Computed values

BiYSe3 in R3m, rhombohedral (at 600 K) was studied in r2SCAN+rVV10, where its median mean free path (MFP) of heat-conducting phonons equals 20 nm, its median v_g of heat-carrying phonons equals 1.7 km/s and its median τ_ph (heat carriers) equals 9.8 ps. Within PET-MAD-S 1.6+D3(BJ) (machine-learned potential), SnZrHfS6 in Cm, monoclinic (+1% biaxial strain in the (001) plane) is found to have a lowest optical-branch frequency at the BZ center (negative for an imaginary mode) of 49.61 cm-1.